r2SCAN predicts that LaAu₃Bi (space group Cmcm) has a volume of the unit cell of 487.8 Å³ and a number of atoms in the cell of 20.
rev-vdW-DF2 gives NbWRe₂Te₈ (space group Pmm2) a conventional cell volume of 303.8 Å³ and a number of formula units Z of 1.
PBE gives rock-salt ZrAs a cell volume V (8 atoms) of 163.7 Å³.
PBEsol gives BaPtAs2O8 (space group C2/m) a unit cell volume of 345.3 Å³ and a number of atoms in the cell of 24.